Simulation summary

compound & space group & system & functional & remark & result \\
\hline
SrCaMgAl & F-43m & - & r2SCAN & - & single-crystal elastic constant C11 41.6 GPa; single-crystal elastic constant C12 23.7 GPa; single-crystal elastic constant C44 33.5 GPa \\
a-B2Si2O7/GaN gate stack & - & - & dielectric-dependent PBE0 & a learned potential made the glass & calculated insulator bandgap E_g 10.426 eV \\
MoRhNi2 & P4/mmm & - & HSE06 & - & average DOS within approximately ±0.2 eV of the Fermi level 0.464 states/eV per atom; electron spin polarization in an energy window around E_F 65.87 %; largest on-site spin moment 0.822 μB \\
Y3ScO6 & Ia-3 & valence-band holes & r²SCAN + SOC & The holes are so heavy that they may hop rather than move in bands, which the calculation assumes & Seebeck coefficient α for a doping density of 1e+18/cm³ at 900 K 843 μV/K; Seebeck coefficient α for a doping density of 1e+19/cm³ at 900 K 645 μV/K; Seebeck coefficient α for a doping density of 1e+20/cm³ at 900 K 446 μV/K; Seebeck coefficient α for a doping density of 1e+21/cm³ at 900 K 248 μV/K \\